{"formula": "orthorhombic FeSi2", "xc": "RPBE", "magnetic moment per formula unit [μB]": 0.00}
{"formula": "CuCrF5", "sg": "C2/c", "xc": "r2SCAN+U", "net moment [μB/formula unit]": 0.00}